Simulation summary

PtSSe3Zr (Pm) was studied in HSE06+D3, where its unit cell volume equals 135.4 Å³ and its number of atoms in the cell equals 6.

GeMg2N4Sn (Pmn21) was studied in r²SCAN, where its unit cell volume equals 203.8 Å³ and its number of formula units Z equals 2.

Within r²SCAN, Be13Th (Fm-3c) is found to have a unit cell volume of 1110 Å³, a number of atoms in the cell of 112 and a volume per atom of 9.910 Å³.

Within PET-OMat-S (machine-learned potential), AsGa2InSb2 (P3m1) is found to have a unit cell volume (6 atoms) of 180.9 Å³.